Calculated properties

With DFT-LDA, we obtain for half-Heusler BiNiSc a cell volume V of 227.6 Å³ and a number of formula units Z of 4.

With MS2, we obtain for Na2HgSiTe4 (space group I-42m) a cell volume V of 562.1 Å³ and a number of atoms in the cell of 16.

With r2SCAN meta-GGA, we obtain for hexagonal AlInO$_3$ (space group #194) a cell volume V (Z = 2) of 108.7 Å³ and a volume per atom of 10.87 Å³.

With rev-vdW-DF2, we obtain for Ti2Cl (space group P-3m1) a cell volume V (Z = 2) of 108.0 Å³.

With r2SCAN meta-GGA, we obtain for AgGaCl3Br (space group P1) a cell volume V of 180.1 Å³ and a number of formula units Z of 1.

Calculations on cubic OZn (space group #216) with r²SCAN+rVV10 yield a cell volume V (Z = 4) of 93.52 Å³.

With r²SCAN+rVV10, we obtain for PbF2 (space group P-3m1) a cell volume V (Z = 1) of 50.19 Å³.

With r2SCAN meta-GGA, we obtain for YLuZrP3 (space group Cmcm) a cell volume V (Z = 4) of 494.0 Å³ and a volume per atom of 20.59 Å³.

Calculations on hexagonal Co$_3$Pd (space group #187) with DFT (PBEsol) yield a cell volume V of 46.37 Å³, a number of atoms in the cell of 4 and a volume per atom of 11.59 Å³.

With PET-OMat-S (machine-learned potential), we obtain for W3NbC4 (space group P-6m2) a cell volume V of 86.78 Å³ and a number of atoms in the cell of 8.

With r²SCAN+rVV10, we obtain for CsTl2SbTe4 (space group I-42m) a cell volume V of 612.5 Å³ and a number of atoms in the cell of 16.

With DFT (PBEsol), we obtain for hexagonal TeZn (space group #194) a cell volume V (Z = 2) of 91.60 Å³.